Calculated properties

Calculations on PtCOCl2 (space group P42/m) with r2SCAN+rVV10 yield a carbon electric field gradient (Vzz) of -6.14 ×10²¹ V/m², a η of the EFG at C of 0.07, an oxygen electric field gradient (Vzz) of -0.89 ×10²¹ V/m², a η of the EFG at O of 0.60, a size of the O NMR quadrupolar coupling CQ of 0.554 MHz and a highest-frequency O NQR line of 0.157 MHz. With r2SCAN, we obtain for SrRuIrP2 (space group I-4m2) a phosphorus electric field gradient (Vzz) of -2.55 ×10²¹ V/m² and a η of the EFG at P of 0.93.